Simulation summary

Within LDA, forsterite (dimagnesium silicate) is found to have a unit cell volume of 280.0 Å³ and a number of atoms in the cell of 28.